* V5WC3 [P3m1], cell parameters taken from Nb5WC3: PBEsol (remark: doubtful: a control may not isolate what it is meant to, or may not be quite as described) electronic density of states near the Fermi level (within about 0.2 eV) 0.778 states/eV per atom
* chalcopyrite CuGaTe2 [I-42d], lithium substituting for gallium (LiGa), substitution level 1/8: optB88-vdW (remark: doubtful: it includes the strain energy of another functional's geometry) substitution energy -0.47 eV
* GaN, iron substituting for gallium (FeGa): HSE06 (remark: shallow levels aren't counted) highest stable charge state 0 e, min. stable charge state -1 e
* Lu2S3 [Fddd]: r2SCAN calculated energy gap 2.03 eV [experiment: Lu2S3 (corundum, R-3c): band gap 3.18 eV]
* Ga2Al3 [R-3m]: r2SCAN ε′(633 nm) -62, imaginary part of the dielectric function at 633 nm 23
* AgCuF6 [R-3]: r²SCAN and HSE06 ion-clamped dielectric constant 5.25, ionic part of the relative permittivity 3.04, refractive index 2.29, birefringence 0.144, R (below Eg) 0.154, electronic polarizability αe 14.0 Å³ per formula unit
* Sr2InTaO6 [C2/m], tantalum monovacancy (VTa): r²SCAN with HSE06 band edges (remark: further charges may be stable) (−3/−4) level relative to the valence band maximum 2.24 eV, (−3/−4) level's depth below the conduction band minimum 3.49 eV, (−4/−5) level relative to the valence band maximum 2.41 eV, (−4/−5) level's depth below the conduction band minimum 3.31 eV
* BeZnTe2 [P-4m2], +0.75% biaxial strain parallel to (001): PBEsol (remark: without LO-TO splitting) ω_max(Γ) 464 cm-1
* IrICl2 [P-1]: r²SCAN+rVV10 effective hole mass for density of states calculations 3.1 mₑ, Nv at 300 K 1.3e+20 cm^-3, VB1–VB2 splitting 0.32 eV
* TmPt2Si2 [I4/mmm], (001) slab, a half-occupied layer of Tm termination above Si: r2SCAN mean in-plane tensile surface stress 1.7 N/m
* Ba3Zn2Sb4 [C2/m]: HSE06 average volume per atom 33.7 Å³/atom
* TiPtGa [P63/mmc]: r2SCAN ρλ figure of merit along the worst transport axis 17.9 ×10⁻¹⁶ Ω m²
* Heusler Pd2MnSn: r2SCAN modulus of rigidity 35 GPa, Young's modulus 98 GPa
* NbCo4Al3 [I4/mmm]: r2SCAN net magnetization 0.28 Bohr magnetons per atom
* SbTeI [C2/m]: r²SCAN+SOC valence-band spin splitting 0.00 meV, valence-band spin-splitting coefficient α 0.00 eV Å, spin splitting of the conduction band 0.00 meV, spin-splitting coefficient αCB 0.00 eV Å
* KNaHfF6 [P-31c]: r2SCAN m* of holes parallel to the (001) plane 48 mₑ